DFT results

1. SnRa2O4 (I4/mmm, tetragonal), interstitial Cl atom (Cl_{i}): r²SCAN, against HSE06's band edges depth of the donor charge transition level from the CBM 2.49 eV
2. (NH4)2PO3F·H2O (P21/c, monoclinic): r²SCAN+rVV10 n-type DOS effective mass 0.54 m0, effective conduction band density of states (300 K) 1e+19 per cm³, spacing of the two lowest CBs 0.80 eV, density of states effective mass of holes 24 m0, effective valence band density of states (300 K) 3e+21 per cm³, ΔE(VB1–VB2) 0.00 eV
3. Ga2IrRhBa (I-4m2, tetragonal): r2SCAN second-order elastic constant C11 159 GPa, second-order elastic constant C12 51.5 GPa, second-order elastic constant C13 37.0 GPa, second-order elastic constant C33 60.2 GPa, second-order elastic constant C44 41.1 GPa, second-order elastic constant C66 54.5 GPa
4. NaGdCoWO6 (P21): r²SCAN+U and HSE06 (remark: signs depend on the cell's orientation) piezoelectric coefficient d34 7.0 pC/N, piezoelectric coefficient d36 0.6 pC/N
5. La4Ge2C (Cmce, orthorhombic): r2SCAN imaginary part of the dielectric constant due to interband transitions at 0.5 eV 18, imaginary part of the dielectric constant due to interband transitions at 0.75 eV 18, imaginary part of the dielectric constant due to interband transitions at 1 eV 21, imaginary part of the dielectric constant due to interband transitions at 1.25 eV 19, imaginary part of the dielectric constant due to interband transitions at 1.5 eV 16, imaginary part of the dielectric constant due to interband transitions at 2 eV 14
6. In2Ti (I41/amd, tetragonal): r2SCAN incompressibility 87 GPa
7. NpN (Fm-3m), Hf substituting for Np, 1 in 16: PBEsol ΔE_sub -1.86 eV
8. PbYbBr4 (P2/m): r²SCAN+rVV10 E_above_hull 41 meV atom⁻¹, atomization energy per atom 3.48 eV atom⁻¹, density 5.82 g/cm³, formation energy per atom including spin-orbit coupling -1.544 eV atom⁻¹
9. CuMg2GaSe4 (I-42m): r²SCAN+SOC thermopower S (undoped, T = 900 K) -692 uV/K
10. GaAuY (P63/mmc, hexagonal): r2SCAN second-order elastic constant C11 210 GPa, second-order elastic constant C12 84.1 GPa, second-order elastic constant C13 57.9 GPa, second-order elastic constant C33 108 GPa, second-order elastic constant C44 49.8 GPa
11. CuTe2Br (P21/c), holes: HSE06+SOC (S²σ/τ)_max at T = 300 K 11 ×10¹⁰ W/(m K² s), (S²σ/τ)_max at T = 600 K 21 ×10¹⁰ W/(m K² s), (S²σ/τ)_max at T = 900 K 26 ×10¹⁰ W/(m K² s)
12. FeReB2 (Amm2, orthorhombic): BLYP (remark: doubtful: it includes the strain energy of another functional's geometry) formation energy -0.08 eV atom⁻¹
13. La3GeP (Pmmn, orthorhombic): r²SCAN+rVV10 plasma frequency 2.40 eV, RMS Fermi velocity 3.34 ×10⁵ m/s, resistivity–mean free path product (ρλ) 29.7 ×10⁻¹⁶ Ω m², plasma frequency along the direction where it is lowest 2.28 eV, maximum Drude plasma frequency 2.54 eV, ρλ product along the best axis 27.9 ×10⁻¹⁶ Ω m²
14. Y2Au3GaAl4 (P-4m2): r2SCAN root-mean-square Fermi velocity 0.76 ×10⁶ m/s, logarithmic average phonon frequency ω_log 12 meV, Allen–Dynes root-mean-square phonon frequency ω2 18 meV, product λ⟨ω²⟩ of electron-phonon coupling strength and mean-square phonon energy 140 meV², median phonon energy weighted by α²F(ω)/ω 12 meV, maximum phonon energy 45 meV
15. La3YO6 (Ia-3): r2SCAN electron Fröhlich coupling constant 2.25, polaron binding energy E_pol (electron) 153 meV, e⁻ polaron eff. mass 1.0 m0, hole–LO-phonon Fröhlich coupling αh 3.46, binding energy E_pol of a hole polaron 240 meV, polaron effective mass mp* (holes) 3.3 m0
16. TaNS (R-3m, rhombohedral): r²SCAN+rVV10 shifted to the HSE06 gap calculated absorption onset relative to the band gap 0.03 eV, direct absorption onset at α = 10 μm⁻¹ 1.99 eV, α_direct at λ = 589 nm 15 per μm, η_max of an ideal 0.5 μm thick solar cell (direct transitions only) 30.6 %
17. Al2HfSc4(10-11) surface (R-3m, rhombohedral), 12.3 Å thick film: r2SCAN vacuum work function 3.31 eV
18. zinc-blende BAs, V_{B}-mediated Si_{B} diffusion, doubly negative: r2SCAN (remark: this method missed its lab check) activation energy for 3D migration 3.70 eV
19. AgHf2ScN (P4/mmm, tetragonal): r2SCAN nearest-neighbour Hf–N distance 2.20 Å, nearest-neighbour Sc–N distance 2.20 Å, nearest-neighbour Hf–Ag distance 3.11 Å
20. La2PtAl3 (R-3m): r2SCAN volume per atom 21.2 Å³ per atom
21. Li2FeCrP2O8 (P21/m, monoclinic): r²SCAN+U average spin moment per Fe atom including induced moments 4 Bohr magnetons, average spin moment per Cr atom including induced moments 4 Bohr magnetons
22. Ni3La (R-3m, rhombohedral): r2SCAN Bader volume averaged over La sites 19.3 Å^3, Bader volume averaged over Ni sites 13.6 Å^3
23. monoclinic HfO2, S–O complex (S_{O}–O_{i}): PBE0 (remark: S_O–O_i(+4) has rearranged away from the named sites) association energy (positive means attraction) for (S_{O}–O_{i})^{+4} from S_{O}^{+4} + O_{i}^{0} 3.63 eV
24. ZrSe (I41md, tetragonal): HSE03 (remark: doubtful) absorption index k at 589 nm 2.597